Pt5Ir (C2/m) by BEEF-vdW -> volume of the conventional unit cell 188.5 Å³, number of formula units Z 2, volume per atom 15.71 Å³
AuAlS2 (P2/c) by r2SCAN+rVV10 -> cell volume 148.6 Å³, number of formula units Z 2
MoSiC2 (Ima2) by r2SCAN -> cell volume (32 atoms) 372.7 Å³
CuNi4Ba2Si4 (C2/m) by r2SCAN -> volume of the unit cell (Z = 2) 406.1 Å³
GeHf2N4 (P21/m) by PBE -> unit-cell volume (Z = 2) 209.1 Å³
Ti3Br2Cl4 (P3m1) by r2SCAN+D3(BJ) -> unit cell volume 185.3 Å³, number of atoms in the cell 9
Al2In3P5 (R-3m) by MACE-MPA-0 (machine-learned potential) -> cell volume V (hexagonal axes) 571.3 Å³, number of formula units Z 3
Ca2PdO4 (Cmmm) by B3LYP+SOC -> unit-cell volume 204.3 Å³, number of atoms in the cell 14
MoCaO3 (Cmcm) by PBEsol -> cell volume 221.3 Å³, number of atoms in the cell 20, volume per atom 11.07 Å³
Cr2SrP2 (Cccm) by PBE -> volume of the conventional unit cell 728.4 Å³, number of formula units Z 8
ZrSrSi2O7 (Cmcm) by r2SCAN -> unit cell volume 575.1 Å³, number of atoms in the cell 44
ScHf2N3 (Immm) by PBEsol -> conventional cell volume 135.4 Å³, number of atoms in the cell 12, volume per atom 11.28 Å³
SnNbPb2O6 (I4mm) by SevenNet-0 (machine-learned potential) (remark: doubtful: it relaxed to a cell whose proportions differ from the given one's by over 8%) -> volume of the conventional unit cell (20 atoms) 327.4 Å³
AgHf2 (I4/mmm) by PBEsol -> cell volume V 119.5 Å³, number of atoms in the cell 6, volume per atom 19.92 Å³
ZrPbSe3 (Amm2) by PBEsol -> unit cell volume 289.2 Å³, number of atoms in the cell 10
K4Cu3O5B (P21/m) by r2SCAN+U -> volume of the conventional unit cell (Z = 6) 1416 Å³, volume per atom 18.15 Å³
ordered W0.5Mo0.5O3 (Pmm2) by PET-OMat-S (machine-learned potential) -> volume of the unit cell (8 atoms) 114.6 Å³
NiSrBN (P4/nmm) by PBE -> unit cell volume 107.1 Å³, number of formula units Z 2
CsMgVBr6 (C2) by r2SCAN+U+rVV10 -> unit cell volume (Z = 2) 634.5 Å³
Tl2HgSnS4 (I-42m) by r2SCAN+rVV10 -> unit-cell volume 407.5 Å³, number of atoms in the cell 16
Mo2Al (I4/mcm) by PBEsol -> unit-cell volume (12 atoms) 181.1 Å³, volume per atom 15.10 Å³
Cs2SrMgI2Br4 (I4/mmm) by MACE-MPA-0+D3(BJ) (machine-learned potential) -> unit cell volume (20 atoms) 777.8 Å³, volume per atom 38.89 Å³
PtGaAgZn (P4mm) by rSCAN -> unit cell volume (4 atoms) 63.45 Å³
C11H15N3O2 (C2/c) by r2SCAN+rVV10 -> cell volume V (Z = 4) 1042 Å³
HgCdSeTe (Pmm2) by PET-OMat-S (machine-learned potential) -> unit cell volume 133.8 Å³, number of formula units Z 1, volume per atom 33.46 Å³
TiFe (Pm-3m) by r2SCAN -> unit-cell volume 25.36 Å³, number of atoms in the cell 2
Pb2Mo (P6222) by r2SCAN -> unit cell volume 198.8 Å³, number of formula units Z 3
ordered Mg0.5Zn0.5Se (P-6m2) by PBEsol+D3 -> unit cell volume 92.90 Å³, number of atoms in the cell 4, volume per atom 23.22 Å³
Ti2LuKO6 (Amm2) by MACE-MPA-0 (machine-learned potential) -> volume of the unit cell (Z = 2) 242.9 Å³
Fr4Na4Te3Se (I4mm) by r2SCAN+D3(BJ) -> unit-cell volume 937.7 Å³, number of atoms in the cell 24, volume per atom 39.07 Å³
Co8Nb3Ta (R3m) by PBE -> unit cell volume (hexagonal axes) 455.1 Å³, number of formula units Z 3
Rh2Se3 (Pbcn) by r2SCAN -> unit cell volume 366.6 Å³, number of formula units Z 4, volume per atom 18.33 Å³